[spin-polarised G₀W₀@r2SCAN (with r2SCAN+U's spin-orbit coupling added)] Co2FeO4 (space group Imma), start: r²SCAN: CBM spin splitting (G0W0+SOC, r²SCAN starting point) = 0.16 eV, energy of the lowest unoccupied d level above the conduction band minimum (G0W0 on r2SCAN, with SOC) = 0.00 eV
[spin-polarised G₀W₀@r2SCAN (with r2SCAN+U's spin-orbit coupling added)] monoclinic Ca2V3O8 (space group C2/m, no. 12), start: r²SCAN: CBM spin splitting (G0W0+SOC, r²SCAN starting point) = 0.57 eV, energy of the lowest unoccupied d level above the conduction band minimum (G0W0 on r2SCAN, with SOC) = 0.00 eV